DFT results

| Formula | Symmetry | Method | Result |
|---|---|---|---|
| half-Heusler LiCdP | - | rSCAN | volume 18.9 Å³ per atom |
| LiCuH₃ | Pm-3m | r2SCAN meta-GGA | density 3.28 g/cm³; energy above competing phases 91 meV/atom; cohesive energy 2.59 eV/atom; states at Fermi level 0.10 per eV per atom |
| LiBeN | P2₁/c | DFT (PBE) | density 2.06 g/cm³; energy above competing phases 47 meV/atom; cohesive energy 4.36 eV/atom |
| KLaTe2 | R-3m | r2SCAN+rVV10 | density 4.69 g/cm³; cohesive energy 4.28 eV/atom |